Computed values

When TaFe2In (Fm-3m) is calculated with MACE-MPA-0 (machine-learned potential), the unit cell volume is 236.1 Å³ and the number of formula units Z is 4.

When Ti2AgAl3 (P3m1, trigonal) is calculated with PET-OMAD-S (machine-learned potential), the unit cell volume (6 atoms) is 98.14 Å³.

When CdZn7O8 (P3m1) is calculated with WC, the unit cell volume (16 atoms) is 196.1 Å³.

We ran PET-OMat-S (machine-learned potential) on AcSeBr (P4/nmm, tetragonal) and found that its unit cell volume (6 atoms) is 208.4 Å³ and its volume per atom is 34.73 Å³.

We ran DFT-PBEsol on Ni4CuSn (C2/m, monoclinic) and found that its unit cell volume is 143.3 Å³ and its number of atoms in the cell is 12.

We ran DFT (r2SCAN) on BaAg2GeS4 (I222, orthorhombic) and found that its unit cell volume (16 atoms) is 382.1 Å³.

We ran HSEsol on LaPtSn (P-6m2, hexagonal) and found that its unit cell volume (Z = 1) is 72.44 Å³ and its volume per atom is 24.15 Å³.

When CaRh3SiGe (P-6m2) is calculated with DFT-PBEsol, the unit cell volume is 98.08 Å³, the number of atoms in the cell is 6 and the volume per atom is 16.35 Å³.

When rubidium hexabromotellurate (I4/m, tetragonal) is calculated with SevenNet-l3i5 (machine-learned potential), the unit cell volume is 695.3 Å³, the number of atoms in the cell is 18 and the volume per atom is 38.63 Å³.

When Li2YBiTe4 (P2/m, monoclinic) is calculated with AM05, the unit cell volume is 228.0 Å³ and the number of atoms in the cell is 8.

When AlBNAs (P-6m2, hexagonal) is calculated with PET-OMAD-S+D3(BJ) (machine-learned potential), the unit cell volume (Z = 1) is 58.93 Å³.

We ran DFT (r2SCAN) on NbV5Sn2 (P-4m2) and found that its unit cell volume (8 atoms) is 129.5 Å³.

We ran r2SCAN+D3(BJ)-ATM on C3H7NO2S (P212121) and found that its unit cell volume (Z = 4) is 521.2 Å³ and its volume per atom is 9.307 Å³.

When PtInS4 (P3) is calculated with r2SCAN+rVV10, the unit cell volume (72 atoms) is 1624 Å³.

We ran r2SCAN+rVV10 on B2O3 (P1) and found that its unit cell volume is 273.8 Å³, its number of formula units Z is 4 and its volume per atom is 13.69 Å³.

We ran DFT (r2SCAN) on K2ZnSiS4 (I-4, tetragonal) and found that its unit cell volume (16 atoms) is 390.6 Å³ and its volume per atom is 24.41 Å³.

When Re2BeB2 (P4/mbm, tetragonal) is calculated with DFT (r2SCAN), the unit cell volume (10 atoms) is 95.40 Å³.

When Cs2AgAuCl6 (P4/mbm, tetragonal) is calculated with r2SCAN+rVV10, the unit cell volume (20 atoms) is 655.0 Å³.

When Ba3GeO5 (P4/mmm, tetragonal) is calculated with DFT (r2SCAN), the unit cell volume (Z = 1) is 146.5 Å³.

We ran MACE-MPA-0 (machine-learned potential) on Fe3C2 (Pnma) and found that its unit cell volume is 160.6 Å³ and its number of atoms in the cell is 20.

When cubic Rb3Bi is calculated with r2SCAN+rVV10, the unit cell volume is 703.2 Å³, the number of atoms in the cell is 16 and the volume per atom is 43.95 Å³.

When Y6Si2PTe3 (C2/m, monoclinic) is calculated with PET-OMat-S (machine-learned potential), the unit cell volume is 645.8 Å³, the number of formula units Z is 2 and the volume per atom is 26.91 Å³.

When InBi2O4Br (P4/mmm, tetragonal) is calculated with MACE-MPA-0 (machine-learned potential), the unit cell volume (Z = 1) is 139.4 Å³.

When ScMnPt2 (P4/mmm, tetragonal) is calculated with DFT (r2SCAN), the unit cell volume (Z = 1) is 63.72 Å³.